DFT results

r2SCAN+rVV10 gives Rb₂SnTe₅ [I4/mcm] an average Rb Bader charge of 0.78 e, an average Sn Bader charge of 0.79 e and an average Te Bader charge of -0.47 e. r2SCAN gives Ga₃Y₄Zn [Imm2] a maximum ρλ over the transport axes of 69.2 ×10⁻¹⁶ Ω m² and a spin polarization of the current of 7 %. r2SCAN+rVV10 with HSE06 band edges predicts that S on Sb's site in CdAlSbS [R3m] has a trap level Et − Ev (+/0) of 1.02 eV and a trap depth Ec − Et (+/0) of 0.02 eV. r2SCAN predicts that mooihoekite Cu₉Fe₉S₁₆ (remark: the magnetic order is undecided) has a maximum atomic magnetic moment μ_max of 3.38 μ_B, a magnetization of 0.06 T, an unsigned degree of spin polarisation at EF of 46 % and a magnetic energy difference ΔE = E_other − EFM (lowest-energy other order) of -217 meV per magnetic atom. PET-OMAD-S+D3(BJ) (machine-learned potential) gives Ir₂Pb₃Sn [Pn3̄m] (shear strain of +1.5% between the [001] and [110] directions) a softest optical mode frequency at q = 0 (negative if unstable) of 50.98 cm^-1. r2SCAN gives Gd₂O₅Pd₂ [P4₂/m] an electron effective mass m* of 1.70 m_0. r2SCAN gives W at the Mo position (W_Mo) (site 2 of 3) in Mo₆NbTi [P4/mmm] (1 in every 24 substituted) a cell parameter a of 4.477 angstrom, a lattice constant c of 6.334 angstrom, an avg. dopant–NN distance (8 neighbors) of 2.742 angstrom and a relative variation of the volume per atom of 0.051 %. r2SCAN+rVV10 gives 1L-ZrSSe/1L-PtTe₂ (remark: unreliable, as it has next to no gap) an interlayer adhesion energy of 14.9 meV/Å^2, a vdW gap width of 3.51 angstrom and an interface dipole of 0.399 eV.